Calculated properties

Compound, Symmetry, Method, Layer spacing in the crystal [Å], Shortest contact between layers [Å]
IrS4, P21/c, r2SCAN+rVV10, 6.14, 3.52
AgMo6Se6, C2/m, r2SCAN+rVV10, 7.15, 3.53